TaKTe₂ [P2₁/m]; r²SCAN+rVV10; width of the hyperbolic range of photon energy 0.12 eV; chroma C* 7; lightness L* 63; redness a* 1; yellowness b* -6; share of sunlight that a flat surface absorbs 68 %
Bi₂BaLiBr [P4/nmm]; r²SCAN+rVV10; width of the hyperbolic range of photon energy 1.76 eV; chroma C* 8; lightness L* 82; redness a* -1; yellowness b* 8; least plasma energy over polarisations 0.65 eV
Ca2Bi5Sb [P4/mmm]; r²SCAN; width of the hyperbolic range of photon energy 0.00 eV; chroma C* 3; lightness L* 89; redness a* 2; yellowness b* 2; least plasma energy over polarisations 6.61 eV
Hf2Al3 [Fdd2]; r²SCAN; width of the hyperbolic range of photon energy 0.00 eV; chroma C* 3; lightness L* 77; redness a* 1; yellowness b* 3; least plasma energy over polarisations 2.80 eV
InCaN [P4/nmm]; r²SCAN+rVV10; width of the hyperbolic range of photon energy 1.47 eV; chroma C* 8; lightness L* 67; redness a* -1; yellowness b* 8; least plasma energy over polarisations 1.32 eV
CrVB₂ [Amm2]; r²SCAN; width of the hyperbolic range of photon energy 0.00 eV; chroma C* 7; lightness L* 77; redness a* 3; yellowness b* 6; least plasma energy over polarisations 4.25 eV
Ga₅NiLu [P4/mmm]; r²SCAN; width of the hyperbolic range of photon energy 0.00 eV; chroma C* 2; lightness L* 82; redness a* -1; yellowness b* -1; least plasma energy over polarisations 4.48 eV
Ba2Rh2I [P63/mmc]; r²SCAN; width of the hyperbolic range of photon energy 0.01 eV; chroma C* 3; lightness L* 70; redness a* 0.00; yellowness b* 3; least plasma energy over polarisations 0.92 eV
Bi₂Ca [Cmcm]; r²SCAN+rVV10; width of the hyperbolic range of photon energy 0.46 eV; chroma C* 5; lightness L* 80; redness a* 5; yellowness b* 1; least plasma energy over polarisations 1.81 eV
CoB (cobalt monoboride) [Pnma]; r²SCAN; width of the hyperbolic range of photon energy 0.00 eV; chroma C* 8; lightness L* 81; redness a* -1; yellowness b* 8; share of sunlight that a flat surface absorbs 41 %
TiHf₂C₂Cl₂ [R3̄m]; r²SCAN+rVV10; width of the hyperbolic range of photon energy 1.08 eV; chroma C* 3; lightness L* 60; redness a* 0.00; yellowness b* 3; least plasma energy over polarisations 0.45 eV
PtNaB [Cmce]; r²SCAN; width of the hyperbolic range of photon energy 0.00 eV; chroma C* 14; lightness L* 75; redness a* -1; yellowness b* 14; least plasma energy over polarisations 2.07 eV